wurtzite-stannite Cu2CdGeS4; r²SCANh; cell volume V: 316.5 Å³; number of atoms in the cell: 16
BaSr2Sb2 [P-3m1, No. 164]; PBEsol; cell volume (5 atoms): 194.8 Å³